Simulation summary

r2SCAN+rVV10 shifted to the HSE06 gap run on C₁₈S₂F₁₀ in P1̄ finished: n(589 nm) at 36° from the a axis = 1.51, refractive index at 589 nm in a direction 3° from the b axis = 2.18, principal refractive index at 589 nm (axis inclined 28° to c) = 2.51
DFT (r2SCAN) run on GdSiO in R3̄m finished: mean combined spin moment of each Gd atom and the polarization it induces = 7 μ_B